First-principles data

| Formula | Symmetry | Functional | Unit cell volume [Å³] | Number of atoms in the cell | Volume per atom [Å³] |
|---|---|---|---|---|---|
| As2 In4 N1 P1 | P-4m2 | WC | 194.5 | 8 | 24.32 |